DFT results

compound & space group & method & remark & lattice thermal conductivity along the a axis at room temperature from the Boltzmann transport equation with r2SCAN+U [W m⁻¹ K⁻¹] & b-axis lattice thermal conductivity κ$_{l}$ at room temperature from Boltzmann transport theory at the r²SCAN+U level [W m⁻¹ K⁻¹] & κ$_{L}$ along c at room temperature (r2SCAN+U, phonon BTE) [W m⁻¹ K⁻¹] & largest eigenvalue of κ$_{lat}$ (r2SCAN+U, phonon BTE, T = 300 K) [W m⁻¹ K⁻¹] & κ$_{l}$,avg (300 K, isotopically pure, BTE, r²SCAN+U) [W m⁻¹ K⁻¹] \\
\hline
orthorhombic FeB$_{4}$O$_{7}$ & No. 63 & r²SCAN+U & without scattering by spins & 10.12 & 12.94 & 9.71 & 12.94 & 11.01 \\
orthorhombic ScWO$_{4}$ & No. 65 & r²SCAN+U & without scattering by spins & 16.14 & 14.08 & 31.84 & 31.84 & 20.79 \\